First-principles data

Compound  Space group  Theory  Result
tetragonal In₂CdPbCl₆  P4mm  r2SCAN+rVV10  energy above hull 93 meV/atom; cohesive energy 2.94 eV/atom; density 4.05 g/cm³; formation energy with spin-orbit coupling -1.149 eV/atom
V3Sb4  C2/m  r2SCAN+rVV10  shear modulus 50 GPa; Young's modulus 121 GPa